Calculated properties

According to r²SCAN with HSE06 band edges, interstitial zinc in 2H-ZnS (in the growth limit that most favours this defect) (remark: further charges may be stable) has a defect formation energy at the valence band maximum (q = +2) of -0.87 eV, a defect formation energy at the valence band maximum (q = +1) of 1.02 eV and a defect formation energy at the valence band maximum (q = 0) of 3.41 eV.